Computed values

orthorhombic Bi(SeO3)Cl in P212121 by r2SCAN meta-GGA -> highest longitudinal piezoelectric constant e 0.31 C m⁻², max. longitudinal piezo coefficient d 6.5 pC/N, largest piezoelectric shear constant d 14.0 pC/N, magnitude of the hydrostatic piezoelectric strain constant 0.0 pC/N, maximum longitudinal piezoelectric voltage coefficient g_33* 38.1 mV m/N, highest thickness coupling coefficient k_t² 1.0 %